Simulation summary

Q: What does r2SCAN+rVV10 give for F-43m GaSb(100) on P-4m2 InGaSb2(001) [zincblende (100)], fit 4 (remark: not checked against measurements)?
A: The valence band offset of GaSb with respect to InGaSb$_{2}$ is -0.08 eV and the conduction band offset of GaSb with respect to InGaSb$_{2}$ is 0.36 eV.

Q: What does r2SCAN+rVV10 with HSE06 band edges give for an Er$_{2}$O$_{2}$Se(01$\bar{1}$1)/TiO$_{2}$(100) (P4$_{2}$/mnm) stack (remark: 4f levels left out)?
A: The valence band offset of Er$_{2}$O$_{2}$Se with respect to TiO$_{2}$ is 2.64 eV and the conduction band offset of Er$_{2}$O$_{2}$Se with respect to TiO$_{2}$ is 2.24 eV.

Task: estimate the r2SCAN+rVV10 with HSE06 band edges result for a cubic HfO$_{2}$(110)/SiO$_{2}$(100) (I$\bar{4}$2d) stack.
Answer: valence band offset of HfO$_{2}$ with respect to SiO$_{2}$ 0.81 eV and conduction band offset of HfO$_{2}$ with respect to SiO$_{2}$ -1.58 eV

Q: What does r2SCAN+rVV10 with HSE06 band edges give for a SnSb$_{2}$Te$_{4}$(0001)/SrGeTeO$_{6}$(11$\bar{2}$2) stack?
A: The valence band offset of SnSb$_{2}$Te$_{4}$ with respect to SrGeTeO$_{6}$ is 2.94 eV and the conduction band offset of SnSb$_{2}$Te$_{4}$ with respect to SrGeTeO$_{6}$ is -2.09 eV.

Q: What does r2SCAN+rVV10 with HSE06 band edges give for a GaAs(110)/ScAlN$_{2}$(110) [wurtzite (10-10)] stack?
A: The valence band offset of GaAs with respect to ScAlN$_{2}$ is 1.83 eV and the conduction band offset of GaAs with respect to ScAlN$_{2}$ is -1.07 eV.

Q: What does r2SCAN+rVV10 with HSE06 band edges give for a cubic LaAlO$_{3}$(110)/CsPbF$_{3}$(110) stack?
A: The valence band offset of LaAlO$_{3}$ with respect to CsPbF$_{3}$ is -1.31 eV and the conduction band offset of LaAlO$_{3}$ with respect to CsPbF$_{3}$ is 0.793 eV.

Q: What does r2SCAN+rVV10 with HSE06 band edges give for I41/a CaWO4(001) on P63mc CdSe(11-20)?
A: The valence band offset of CaWO$_{4}$ with respect to CdSe is -2.81 eV and the conduction band offset of CaWO$_{4}$ with respect to CdSe is 1.32 eV.

Task: estimate the r2SCAN+rVV10 with HSE06 band edges result for a LaCuOS(001)/Ba$_{2}$ZnN$_{2}$(001) stack.
Answer: valence band offset of LaCuOS with respect to Ba$_{2}$ZnN$_{2}$ -0.74 eV and conduction band offset of LaCuOS with respect to Ba$_{2}$ZnN$_{2}$ 0.94 eV

Task: estimate the r2SCAN+rVV10 with HSE06 band edges result for Ia-3 Mg3P2(110) on F-43m SiC(110).
Answer: valence band offset of Mg$_{3}$P$_{2}$ with respect to SiC 0.0766 eV and conduction band offset of Mg$_{3}$P$_{2}$ with respect to SiC 0.0840 eV

Q: What does r2SCAN+rVV10 with HSE06 band edges give for a CdCl$_{2}$(0001)/Bi$_{2}$O$_{2}$Te(101) stack?
A: The valence band offset of CdCl$_{2}$ with respect to Bi$_{2}$O$_{2}$Te is -4.58 eV.

Q: What does r2SCAN+rVV10 with HSE06 band edges give for I-42d CaGeN2(001) on P63mc GaN(11-20)?
A: The valence band offset of CaGeN$_{2}$ with respect to GaN is -0.78 eV and the conduction band offset of CaGeN$_{2}$ with respect to GaN is 0.03 eV.

Q: What does r2SCAN+rVV10 with HSE06 band edges give for a rhombohedral Al$_{2}$O$_{3}$(0001)/PbTe(111) stack?
A: The valence band offset of Al$_{2}$O$_{3}$ with respect to PbTe is -2.31 eV.

Task: estimate the r2SCAN+rVV10 with HSE06 band edges result for I-4 BAsO4(100) on P4/nmm BaHI(001).
Answer: valence band offset of BAsO$_{4}$ with respect to BaHI -5.11 eV and conduction band offset of BAsO$_{4}$ with respect to BaHI -1.86 eV

Task: estimate the r2SCAN+rVV10 with HSE06 band edges result for I-42d ZnGeAs2(101) on I-42d ZnSiAs2(101), fit 2 (remark: not checked against measurements).
Answer: valence band offset of ZnGeAs$_{2}$ with respect to ZnSiAs$_{2}$ 0.27 eV and conduction band offset of ZnGeAs$_{2}$ with respect to ZnSiAs$_{2}$ -0.41 eV

Q: What does r2SCAN+rVV10 with HSE06 band edges give for a SnTe(111)/hexagonal Si$_{3}$N$_{4}$(10$\bar{1}$0) stack?
A: The valence band offset of SnTe with respect to Si$_{3}$N$_{4}$ is 2.41 eV and the conduction band offset of SnTe with respect to Si$_{3}$N$_{4}$ is -3.12 eV.

Q: What does r2SCAN+rVV10 with HSE06 band edges give for a RbHoO$_{2}$(0001)/BaSnO$_{3}$(110) stack (remark: 4f levels left out)?
A: The valence band offset of RbHoO$_{2}$ with respect to BaSnO$_{3}$ is 2.51 eV and the conduction band offset of RbHoO$_{2}$ with respect to BaSnO$_{3}$ is 4.99 eV.

Q: What does r2SCAN+rVV10 with HSE06 band edges give for I-42d CuAlTe2(110) on I-42d AgInSe2(110)?
A: The valence band offset of CuAlTe$_{2}$ with respect to AgInSe$_{2}$ is 0.483 eV and the conduction band offset of CuAlTe$_{2}$ with respect to AgInSe$_{2}$ is 1.71 eV.

Task: estimate the r2SCAN+rVV10 with HSE06 band edges result for a BeTe(110)/AlInP$_{2}$(100) [zincblende (110)] stack, fit 3 (remark: this method missed its lab check).
Answer: valence band offset of BeTe with respect to AlInP$_{2}$ 0.23 eV and conduction band offset of BeTe with respect to AlInP$_{2}$ 0.43 eV

Task: estimate the r2SCAN+rVV10 with HSE06 band edges result for a PbTi$_{3}$O$_{7}$(001)/BeS(111)B stack.
Answer: valence band offset of PbTi$_{3}$O$_{7}$ with respect to BeS -1.36 eV and conduction band offset of PbTi$_{3}$O$_{7}$ with respect to BeS -2.15 eV

Q: What does r2SCAN+rVV10 with HSE06 band edges give for a Rb$_{2}$S$_{3}$(110)/CeO$_{2}$(111) stack?
A: The valence band offset of Rb$_{2}$S$_{3}$ with respect to CeO$_{2}$ is 2.16 eV and the conduction band offset of Rb$_{2}$S$_{3}$ with respect to CeO$_{2}$ is 1.08 eV.

Task: estimate the r2SCAN+rVV10 with HSE06 band edges result for a RbH(100)/K$_{2}$Te(111) stack.
Answer: valence band offset of RbH with respect to K$_{2}$Te -0.38 eV and conduction band offset of RbH with respect to K$_{2}$Te 0.74 eV

Task: estimate the r2SCAN+rVV10 with HSE06 band edges result for a SrZn$_{2}$P$_{2}$(0001)/Ba$_{2}$ZnN$_{2}$(101) stack.
Answer: valence band offset of SrZn$_{2}$P$_{2}$ with respect to Ba$_{2}$ZnN$_{2}$ 0.479 eV and conduction band offset of SrZn$_{2}$P$_{2}$ with respect to Ba$_{2}$ZnN$_{2}$ 0.741 eV

Q: What does r2SCAN+rVV10 with HSE06 band edges give for a cubic CuI(111)A/CsO(010) stack?
A: The valence band offset of CuI with respect to CsO is -0.247 eV and the conduction band offset of CuI with respect to CsO is -0.919 eV.

Q: What does r2SCAN+rVV10 with HSE06 band edges give for a Sr$_{3}$GeO(100)/BaTe$_{2}$(112) stack?
A: The valence band offset of Sr$_{3}$GeO with respect to BaTe$_{2}$ is 0.92 eV and the conduction band offset of Sr$_{3}$GeO with respect to BaTe$_{2}$ is 0.50 eV.

Q: What does r2SCAN+rVV10 with HSE06 band edges give for a Ba$_{2}$OTe(001)/CaPtO$_{3}$(110) stack?
A: The valence band offset of Ba$_{2}$OTe with respect to CaPtO$_{3}$ is 0.97 eV and the conduction band offset of Ba$_{2}$OTe with respect to CaPtO$_{3}$ is 0.27 eV.

Q: What does r2SCAN+rVV10 with HSE06 band edges give for a CuGaSe$_{2}$(110)/SiC(110) (F$\bar{4}$3m) stack?
A: The valence band offset of CuGaSe$_{2}$ with respect to SiC is 0.700 eV and the conduction band offset of CuGaSe$_{2}$ with respect to SiC is -0.160 eV.

Q: What does HSE give for a CdZnTe$_{2}$(112) [zincblende (110)]/AgGaTe$_{2}$(110) stack, fit 2 (remark: not checked against measurements)?
A: The valence band offset of CdZnTe$_{2}$ with respect to AgGaTe$_{2}$ is -0.21 eV and the conduction band offset of CdZnTe$_{2}$ with respect to AgGaTe$_{2}$ is 0.26 eV.

Task: estimate the r2SCAN+rVV10 with HSE06 band edges result for I-42d CuAlSe2(110) on I-42d MgGeP2(110) (remark: not checked against measurements).
Answer: valence band offset of CuAlSe$_{2}$ with respect to MgGeP$_{2}$ 0.06 eV and conduction band offset of CuAlSe$_{2}$ with respect to MgGeP$_{2}$ 0.28 eV

Task: estimate the r2SCAN+rVV10 with HSE06 band edges result for a CdF$_{2}$(110)/BaSrTi$_{2}$O$_{6}$(100) [perovskite (110)] stack.
Answer: valence band offset of CdF$_{2}$ with respect to BaSrTi$_{2}$O$_{6}$ -3.00 eV and conduction band offset of CdF$_{2}$ with respect to BaSrTi$_{2}$O$_{6}$ -1.08 eV

Task: estimate the r2SCAN+rVV10 with HSE06 band edges result for Pnma BaCl2(100) on P-4m2 Ga2AsP(100) [zincblende (110)].
Answer: valence band offset of BaCl$_{2}$ with respect to Ga$_{2}$AsP -3.83 eV and conduction band offset of BaCl$_{2}$ with respect to Ga$_{2}$AsP 0.66 eV

Task: estimate the r2SCAN+rVV10 with HSE06 band edges result for a Si$_{3}$Ge(112) [diamond structure (110)]/Sr$_{2}$Ta$_{2}$O$_{7}$(010) stack.
Answer: valence band offset of Si$_{3}$Ge with respect to Sr$_{2}$Ta$_{2}$O$_{7}$ 3.68 eV and conduction band offset of Si$_{3}$Ge with respect to Sr$_{2}$Ta$_{2}$O$_{7}$ 0.149 eV

Q: What does r2SCAN+rVV10 with HSE06 band edges give for Fm-3m MgS(100) on R-3c InF3(10-11), fit 2?
A: The valence band offset of MgS with respect to InF$_{3}$ is 3.76 eV and the conduction band offset of MgS with respect to InF$_{3}$ is 1.15 eV.